In1 Li2 Mg1 [Fm-3m] / r2SCAN / permittivity at 633 nm (ε1): 8.6 / permittivity at 633 nm (ε2): 26